Computed values

DFT-r2SCAN predicts that HfTa2Se4 in C2/m has a mean distance from the Hf site to its 6 nearest neighbours of 2.689 Å.